{"formula": "KAuO", "sg": "No. 74", "xc": "HSE06", "magnetization M [μ_B/atom]": 0.0}